crystal & symmetry & method & result \\
\hline
KTlTeF6 & P-31c & r2SCAN meta-GGA & cell volume 370.4 Å³; number of formula units Z 2 \\
Sn4Si & P3 & r2SCAN meta-GGA & cell volume 2236 Å³; number of formula units Z 14; volume per atom 31.94 Å³ \\
ScIn$_{3}$O$_{6}$ & Cm & TPSS & cell volume 264.5 Å³; number of formula units Z 2 \\
ScInO$_{3}$ & P6$_{3}$/mmc & DFT (PBEsol) & cell volume (Z = 2) 128.8 Å³ \\
In2Ti2O7 & C2/m & HSE06 hybrid DFT & cell volume 299.9 Å³; number of atoms in the cell 22; volume per atom 13.63 Å³ \\
GaAl$_{4}$N$_{2}$P$_{3}$ & Cm & vdW-DF2 & cell volume (20 atoms) 349.8 Å³ \\
NiAs-type NbS & P6$_{3}$/mmc & PET-OMat-S (machine-learned potential) & cell volume 62.78 Å³; number of formula units Z 2 \\
GaSbF$_{8}$ & C2/m & r2SCAN meta-GGA & cell volume 265.0 Å³; number of formula units Z 2; volume per atom 13.25 Å³ \\
BaCo4InO7 & F-43m & DFT (PBEsol) & cell volume 656.1 Å³; number of formula units Z 4 \\
BeZnS$_{2}$ & R$\bar{3}$m & DFT (PBE) & cell volume (hexagonal axes) 173.5 Å³; number of formula units Z 3 \\
Ta$_{2}$NbWO$_{8}$ & C2/m & DFT (PBE) & cell volume (24 atoms) 282.6 Å³ \\
CuSbSe2 & P3m1 & AM05 & cell volume (4 atoms) 103.2 Å³ \\
WRh$_{3}$ & P6$_{3}$/mmc & optB86b-vdW & cell volume 112.8 Å³; number of formula units Z 2 \\
Ta$_{2}$MoGa & P4/mmm & r2SCAN+SOC & cell volume 66.05 Å³; number of atoms in the cell 4; volume per atom 16.51 Å³ \\
Bi$_{2}$Si$_{2}$O$_{7}$ & Fd$\bar{3}$m & DFT (PBEsol) & cell volume (Z = 8) 967.1 Å³ \\
Y$_{2}$IrSi & Amm2 & r2SCAN meta-GGA & cell volume 175.9 Å³; number of atoms in the cell 8 \\
tetragonal perovskite SrSnO$_{3}$ & - & r2SCAN meta-GGA & cell volume 265.0 Å³; number of atoms in the cell 20 \\
TaNbCS & Imm2 & r2SCAN meta-GGA & cell volume (Z = 2) 107.4 Å³ \\
ZrTiRu$_{2}$Rh$_{2}$Al$_{2}$ & R3m & HSE06 hybrid DFT & cell volume (hexagonal axes) 346.6 Å³; number of formula units Z 3; volume per atom 14.44 Å³ \\
Ga$_{3}$B$_{4}$P$_{7}$ & R3m & r2SCAN meta-GGA & cell volume (hexagonal axes) 637.5 Å³; number of formula units Z 3 \\
Zr$_{2}$TiMoSi$_{4}$ & Pm & PET-MAD-S 1.6 (machine-learned potential) & cell volume (Z = 1) 127.1 Å³ \\
Li$_{2}$SiSSe$_{2}$ & Imm2 & r2SCAN meta-GGA & cell volume 256.0 Å³; number of formula units Z 2; volume per atom 21.33 Å³ \\
Zn$_{2}$Cd$_{4}$Te$_{5}$Se & Cm & DFT (PBEsol) & cell volume (Z = 2) 742.5 Å³ \\
Sc$_{2}$AlBP$_{4}$ & Pm & RPBE & cell volume 160.9 Å³; number of atoms in the cell 8 \\
Mg$_{2}$CdTe$_{3}$ & Cmc2$_{1}$ & vdW-DF3-opt1 & cell volume (24 atoms) 812.4 Å³; volume per atom 33.85 Å³ \\
Hf$_{2}$GeSiO$_{8}$ & I$\bar{4}$ & r2SCAN+rVV10 & cell volume 239.0 Å³; number of formula units Z 2; volume per atom 9.958 Å³ \\
Cs$_{4}$TeO$_{5}$ & I4 & r2SCAN meta-GGA & cell volume 477.0 Å³; number of formula units Z 2 \\
PbSi4O9 & C2 & DFT (PBEsol) & cell volume (28 atoms) 311.7 Å³ \\
PbZn$_{4}$S$_{3}$Te$_{2}$ & I4/mmm & DFT (PBEsol) & cell volume 416.8 Å³; number of formula units Z 2; volume per atom 20.84 Å³ \\
Sn$_{3}$S$_{2}$Se & C2/c & r2SCAN meta-GGA & cell volume (Z = 4) 610.3 Å³; volume per atom 25.43 Å³ \\
Sr$_{2}$Au$_{4}$ZnGaIn$_{2}$ & C222 & HISS & cell volume 468.4 Å³; number of formula units Z 2 \\
NaRaAs & P$\bar{6}$2m & r2SCAN+rVV10 & cell volume (9 atoms) 286.7 Å³ \\